Compound; Symmetry; System; Functional; Mobility of holes computed using the full matrix elements [cm2/V·s]
BeTe; F-43m; carriers: holes; full matrix elements in PBEsol, on HSE06's bands; 520
zinc blende aluminum arsenide; F-43m; carriers: holes; full matrix elements in PBEsol, on HSE06's bands; 210